Computed values

Crystal & Symmetry & System & Theory & Remark & Result \\
\hline
In2Se3 & C2/m & - & r2SCAN+rVV10 & - & mean net atomic charge of In from Bader analysis 1.13 e; mean net atomic charge of Se from Bader analysis -0.75 e \\
H7 N1 O8 P2 Zn1 & P21/c, monoclinic & - & r2SCAN with spin–orbit coupling & - & VB spin splitting 0.00 meV; α (VB spin splitting) 0.00 eV Å; SOC-induced conduction-band spin splitting 0.00 meV; linear spin-splitting coefficient of the conduction band 0.00 eV Å \\
Ge2BiNbO6 & R3 & on the lattice of Sn2BiNbO6 & optB88-vdW & - & electron effective mass m* 3.68 m_0 \\
Sr0.875Ba0.125Gd2O4 & Pnma, orthorhombic & statistically disordered mixed crystal & r²SCAN & - & E_form -3.50 eV atom⁻¹ \\
Ge1 Ir4 Sn1 Zn2 & P4/mmm, tetragonal & - & r²SCAN & - & 5d-projected local density of states at the Fermi level per eV per iridium atom 0.39; 3d-projected local density of states at the Fermi level per eV per zinc atom 0.013; 5s-projected local density of states at the Fermi level per eV per tin atom 0.071; 5p-projected local density of states at the Fermi level per eV per tin atom 0.15; 4s-projected local density of states at the Fermi level per eV per germanium atom 0.077; 4p-projected local density of states at the Fermi level per eV per germanium atom 0.14 \\
La2 Pd9 Zr1 & P4/mmm, tetragonal & neutral point defect La_i, relative to the pure elements, supercell of 24 atoms & PBEsol & doubtful: two programs disagree under PBEsol & defect formation enthalpy ΔH_f 5.17 eV \\
Cs1 Fe2 I8 Rb1 & C2/m, monoclinic & - & r2SCAN+U+rVV10 & - & energy above the convex hull 66 meV per atom; density 4.08 g/cm3; formation energy per atom including spin-orbit coupling -0.751 eV atom⁻¹ \\
Ce2UO6 & P-3m1 & - & r2SCAN+U & - & modulus of the Ce atomic spin moment with SO coupling 0.48 μB; modulus of the U atomic spin moment with SO coupling 0.81 μB; total spin magnetic moment with spin-orbit coupling 1.89 μB per formula unit \\